Simulation summary

Task: estimate the r2SCAN meta-GGA result for ordered NiGa0.25Al0.75 (space group P4/mmm, no. 123).
Answer: CIELAB lightness 67, a* coordinate in CIELAB color space -4, CIE b* -10 and CIELAB chroma C* 11

Task: estimate the r²SCAN+rVV10 result for ordered Sr0.5Ca0.5AuSb (space group P-3m1, no. 164).
Answer: CIELAB lightness 77, a* coordinate in CIELAB color space -2, CIE b* 1 and CIELAB chroma C* 3